First-principles data

Mn2CoNi in Pmmm; rVV10; magnetic moment 0.25 μB per formula unit
NaCu$_{4}$Cd$_{2}$ZnGa$_{4}$ in P4/mbm; DFT-r2SCAN; magnetic moment per formula unit 0.00 μB
C$_{8}$H$_{12}$Cl$_{6}$N$_{4}$O$_{2}$Re in P2$_{1}$/c; r2SCAN+rVV10; total magnetic moment per formula unit 3.00 μB
Lu3InTe5 in P21/m; r2SCAN+rVV10; total magnetic moment 0.00 μB per formula unit
LiMgFeF$_{6}$ in P-31c; DFT-r2SCAN (remark: other calculations of this phase find no net moment); magnetic moment 5.00 μB/formula unit
AuFe$_{2}$Zn in P4/mmm; revTPSS (remark: another spin order may be lower); magnetic moment 5.25 μB per formula unit
Zr$_{2}$SnSi$_{3}$ in C222$_{1}$; DFT-r2SCAN; total magnetic moment 0.00 μB/formula unit
Li2CuO2F in C2/m; DFT-r2SCAN; total magnetic moment per formula unit 0.00 μB
Sr$_{2}$MgNbO$_{6}$ in Fm-3m; DFT-r2SCAN; total magnetic moment 1.0 μB per formula unit
Tl$_{2}$GeTa$_{2}$O$_{4}$(BO$_{4}$)(AsO$_{4}$) in P2$_{1}$2$_{1}$2$_{1}$; DFT-r2SCAN; total spin moment per formula unit 0.00 μB
OsAs$_{6}$O$_{12}$ in R-3; optPBE-vdW (remark: another spin order may be lower); total spin moment 2.00 μB/formula unit
lithium niobate-type TiFeO$_{3}$; optB88-vdW (remark: other calculations of this phase find no net moment); magnetic moment 4.0 μB per formula unit
Rb$_{5}$IO$_{6}$ in C2/m; DFT-r2SCAN; total spin moment per formula unit 0.00 μB
C$_{6}$H$_{14}$Cl$_{2}$CuN$_{6}$O$_{4}$ in P2$_{1}$/c; r2SCAN+rVV10; net magnetic moment per f.u. 1.00 Bohr magnetons
InGaCrAlO$_{6}$ in R3; DD-RSH-CAM (remark: another spin order may be lower); net magnetic moment per f.u. 3.0 Bohr magnetons
SrHgSiTe4 in I222; DFT-r2SCAN; total spin moment 0.00 μB per formula unit